Calculations on STe4Zn5 in Imm2 with HSE06 hybrid DFT yield a cell volume of 540.1 Å³ and a number of formula units Z of 2.
With DFT (PBEsol), we obtain for Cu2PbSe2Te in Imm2 a cell volume of 303.0 Å³ and a number of formula units Z of 2.